Calculated properties

CaO2 (#15), +3% [010] uniaxial strain / DFT-PBEsol / volume per atom 12.3 Å3/atom
FrCuF3 (I4/mcm) / DFT-r2SCAN / VB1–VB2 splitting in the spin channel of the VBM 0.15 eV
KH2PO3S (#8), (001)-plane biaxial strain: +3%, cell clamped out of plane / DFT-PBEsol / static dielectric constant ε0 7.4
A15 W3Si (#223) / DFT-r2SCAN / SC gap 0.14 meV / superconducting London penetration depth 39 nm / coherence length 780 nm / Sommerfeld constant γ including the electron-phonon factor (1 + λ) 5.2 mJ/(K² mol of formula units) / total DOS at the Fermi level (both spins) 0.38 per eV per atom / ħΩ_p 6.0 eV
CdAlSbTe (#160), p-type transport / HSE06 with spin–orbit coupling / thermopower at 600 K for a doping level of 1e+18 cm⁻³ 503 μV K⁻¹ / thermopower at 600 K for a doping level of 1e+19 cm⁻³ 313 μV K⁻¹ / thermopower at 600 K for a doping level of 1e+20 cm⁻³ 161 μV K⁻¹ / thermopower at 600 K for a doping level of 1e+21 cm⁻³ 55 μV K⁻¹
TiReTe4 (#59) / rev-vdW-DF2 / density of states within about 0.4 eV of the Fermi energy 0.525 states/eV per atom
Ca2Ir2GaAl (Ibam) / DFT-r2SCAN / bare plasma frequency ωpl 3.25 eV / square root of the mean-square Fermi velocity 4.33 ×10⁵ m/s / bulk resistivity × electron mean free path 23.2 ×10⁻¹⁶ Ω m² / smallest principal plasma frequency 1.78 eV / maximum plasma energy ħω_p 3.85 eV / product of resistivity and electron mean free path along the most favourable axis 18.0 ×10⁻¹⁶ Ω m²
Sc3NiCu2 (Cmmm), +3% biaxial strain in the (001) plane / r2SCAN+rVV10 / theoretical electronic band gap 0.00 eV
SrCa2Cu2Si2 (#166) / DFT-r2SCAN / ε1 at 633 nm 10 / optical dielectric constant (imaginary part, 633 nm) 25
orthorhombic CaZrO3 (Pnma), Mo substituting for Ca, 1 in 8 / DFT-r2SCAN / total magnetic moment per cell 4 μB / largest atomic spin magnetic moment 2.477 μB
InSBr (P3m1) / r2SCAN with spin–orbit coupling / SOC-induced valence-band spin splitting 32 meV / spin splitting ΔCB 0.00 meV / spin-splitting parameter α of the conduction band 0.08 eV Å
Ir2RhPt (#119) / RPA@r2SCAN / ΔEf 0.02 eV per atom
CaAl2As2O7 (#155), T = 600 K / DFT-r2SCAN / median MFP of heat-carrying phonons 10 nm / thermal-conductivity-weighted median phonon group velocity 3.1 km s⁻¹ / median lifetime of heat-carrying phonons 3.0 ps
Sc3Au5 (P4/mmm), (111) surface / DFT-r2SCAN / work function φ 3.90 eV
MoS3 (#74) / DFT (LDA) (remark: doubtful: it includes the strain energy of another functional's geometry) / ΔEf -0.49 eV per atom [experiment: MoS3 (phase not stated): formation enthalpy -61.2 kcal/mol (298 K)]
Li4Sr3P4 (#71) / DFT-r2SCAN / energy above the convex hull 0.0 meV atom⁻¹ / E_coh per atom 3.38 eV per atom / density ρ 3.13 g/cc